Computed values

| Crystal | Space group | System | Functional | Cubic forces at classical thermal displacements percent of harmonic | Four phonon percent of heat carrying phonons scattering | Tunnelling percent of conductivity |
|---|---|---|---|---|---|---|
| Al$_{2}$Te$_{5}$ | I4/m, No. 87 | for T = 300 K | r2SCAN+rVV10 | 18 | 8 | 2 |
| matlockite-type barium fluoride iodide | - | for T = 600 K | r2SCAN+rVV10 | 28 | 23 | 13 |
| CsLuW$_{2}$O$_{8}$ | P2/c, No. 13 | for T = 300 K | r2SCAN | 14 | 13 | 15 |
| LaFe$_{2}$SnO$_{6}$ | P1, No. 1 | for T = 600 K | r2SCAN+U | 23 | 10 | 23 |